Compound  Space group  Method  Formation energy [eV per atom]
monoclinic HfZrSe2Te2  Pm  BEEF-vdW  -1.08
triclinic C13H17NO3S3  P-1  r2SCAN+rVV10  -0.21